Calculated properties

r2SCAN+D3(BJ)+SOC run on Mo2WTa2Si3 in C2/c, neutral molybdenum-on-silicon antisite defect (next to 4 Mo, 2 Si and 4 Ta), cell size N_atoms = 32 finished: density of states within about 0.4 eV of the Fermi energy = 0.538 states/eV per atom
GGA-PBEsol run on ordered Mg0.75Zn0.25Ga in P-1, neutral interstitial oxygen, cell size N_atoms = 32 finished: density of states within about 0.4 eV of the Fermi energy = 0.346 states/eV per atom